Simulation summary

crystal; space group; case; method; remark; result
baddeleyite (zirconia); -; Au on the Zr site (Au_{Zr}); DD-RSH-CAM; -; "E_ZPL (hole capture, initial charge -2) 3.63 eV; reorganisation energy λ for hole capture by a centre of charge -2 1.36 eV; average phonon energy ⟨ħω⟩ for hole trapping at a defect of charge -2 65 meV; lower bound to the Huang-Rhys S factor for hole capture at a centre in charge state -2 20.8; classical activation energy for non-radiative capture of a hole by the defect with charge -2 0.95 eV; emission maximum assuming radiative hole capture by a center of charge -2 2.27 eV"
Ta2CrAl3; R-3m; -; r²SCAN; -; "unscreened Drude plasma frequency ħω_p 2.56 eV; lowest plasmon frequency 19.04 eV; absorptance averaged over the solar spectrum in the opaque limit 45 %; luminous transmittance of a 10 nm thick film 19 %; ⟨ε2^inter⟩ (800–2500 nm) 35"
bixbyite indium oxide; -; complex of C on the O site and C on the O site (C_{O}–C_{O}); PBE0; "C_O–C_O(+6) may not be converged; the host may rearrange around C_O(+4); a level of C_O–C_O may be missing"; association energy for C_{O}⁺² + C_{O}⁺⁴ ⇌ (C_{O}–C_{O})⁺⁶ (> 0 is attractive) -0.43 eV
Heusler Ru2FeSi; -; -; r²SCAN; -; "Ru–Fe nearest-neighbor distance 2.54 angstrom; Ru–Si nearest-neighbor distance 2.54 angstrom"
Cu2GeS3; Imm2; -; r²SCAN+SOC; -; volume per atom 18 A^3/atom
Na4CoO4 (10-1); P-1; Na-terminated, with NaO beneath; r²SCAN+U; -; surface energy per unit area 0.6 J/m2
MgYPt2; P4/mmm; -; r²SCAN; doubtful: it relaxed to a cell whose proportions differ from the given one's by over 8%; "elastic tensor component C13 113.6 GPa; elastic tensor component C33 165.7 GPa; elastic tensor component C44 46.96 GPa; VRH Poisson's ratio 0.367; polycrystalline longitudinal elastic wave velocity vl 3.900 km/s; shear sound speed (polycrystalline) 1.787 km/s"
vanadium antimonate (VSbO4); I41md; -; r²SCAN; -; "V c-axis RMS displacement at 298 K 0.053 angstrom; root mean square atomic displacement (V, ⊥ c, 298 K) 0.058 angstrom; Sb c-axis RMS displacement at 298 K 0.050 angstrom; root mean square atomic displacement (Sb, ⊥ c, 298 K) 0.051 angstrom; O c-axis RMS displacement at 298 K 0.064 angstrom; root mean square atomic displacement (O, ⊥ c, 298 K) 0.073 angstrom"
CsKLiCl3; Cmcm; -; r²SCAN+rVV10 shifted to the HSE06 gap; -; "photon energy at which the direct absorption coefficient reaches 1 μm⁻¹ 6.61 eV; computed absorption onset relative to the band gap 0.07 eV; photon energy at which the direct absorption coefficient reaches 10 μm⁻¹ 7.38 eV; optical absorption coefficient for vertical transitions at a wavelength of 589 nm 0.00 per μm; ideal solar conversion efficiency of a 0.5 micron thick PV cell without phonon-assisted absorption 0.0 %"
Ti3Pd5; P4/mmm; -; PBEsol; -; "modulus of elasticity in shear 44 GPa; Young's modulus 123 GPa"
RbC9; Cmme; -; r²SCAN; -; "crystal density 2.49 g/cc; energy relative to competing phases 0 meV atom⁻¹; E_coh 6.98 eV atom⁻¹; electronic DOS g(EF) 0.19 per eV per atom"
Tl2IF5; P-1; -; r²SCAN+rVV10; -; "mh at 6° to [100] 0.51 mₑ; mh* (7° from b) 1.6 mₑ; hole effective mass mh* at 8° from the (001) normal 13 mₑ"
I-42d ZnSnP2(100) with an I4/mcm Cr5B3(101) overlayer; -; -; r²SCAN+rVV10; -; "shortest interatomic distance across the interface 2.26 angstrom; interface dipole -0.289 eV"
KCoSnO4; P2/m; -; r²SCAN+U; -; "average volume of potassium atoms by Bader partitioning 19.0 Å^3; average volume of cobalt atoms by Bader partitioning 7.6 Å^3; average volume of tin atoms by Bader partitioning 10.2 Å^3; average volume of oxygen atoms by Bader partitioning 14.2 Å^3"
Y2CoCuAl4; Amm2; -; r²SCAN; -; "mean net atomic charge of Y from Bader analysis 1.58 e; mean net atomic charge of Co from Bader analysis -3.37 e; mean net atomic charge of Cu from Bader analysis -2.70 e; mean net atomic charge of Al from Bader analysis 0.73 e"
BaPbS2; Pm; -; r²SCAN; -; harmonic average of the effective mass of holes over crystal directions 0.497 mₑ
HgGaSeBr; P3m1; -; r²SCAN+rVV10; -; "lattice strain on going from bulk to free-standing monolayer -0.2 %; interlayer spacing in the crystal 9.30 angstrom; d_min (interlayer, atom to atom) 3.74 angstrom"
Pd2ZnIn4; R-3m; -; r²SCAN; -; resistivity × MFP, worst axis 11.8 ×10⁻¹⁶ Ω m²
CuAu2AsS4; I-42m; in the CuAu2AsSe4 lattice; PBEsol; -; lowest Γ-point phonon frequency excluding acoustic modes (imaginary reported as negative) -37.21 1/cm
Ir2InGa; P4/mmm; -; r²SCAN; -; E_form -0.3 eV atom⁻¹
Tl2SeBr6; I4/m; -; r²SCAN+rVV10; -; elastic stiffness constant C16 -2.1 GPa
La12AlGe5; Immm; -; r²SCAN; -; mean atomic spin moment of aluminum including its induced spin density 0.02 μ_B
FeRu5Al4; P4/mmm; -; r²SCAN; -; "average volume of iron atoms by Bader partitioning 10.0 Å^3; average volume of ruthenium atoms by Bader partitioning 20.4 Å^3; average volume of aluminum atoms by Bader partitioning 5.0 Å^3"
La6RuIr2; P21/c; -; r²SCAN; -; E_form -0.5 eV atom⁻¹